First-principles data

[r²SCAN+U+rVV10] rhombohedral PTO in R-3: energy of formation = -2.5 eV per atom [experimental value: PbTiO3 (macedonite, P4mm): formation enthalpy -1198.7 kJ/mol (298.15 K)]
[LDA] monoclinic Na2LaBiSeS3 in Pm (remark: doubtful: it includes the strain energy of another functional's geometry): energy of formation = -1.3 eV per atom
[r²SCAN+rVV10] TaPo2Cl6 in P-1: energy of formation = -1.2 eV per atom
[HSE06+D3] monoclinic PoSe2 in C2/m: energy of formation = -0.1 eV per atom
[PBE+D3] triclinic KAg2SbS3 in P-1: energy of formation = -0.5 eV per atom
[r2SCAN] tetragonal Pt4GeSi in P4/mmm: energy of formation = -0.6 eV per atom
[r2SCAN] CrNi3S4 in P-43m: energy of formation = -0.6 eV per atom
[r2SCAN] Y2CrAlC in P4/mmm: energy of formation = -0.4 eV per atom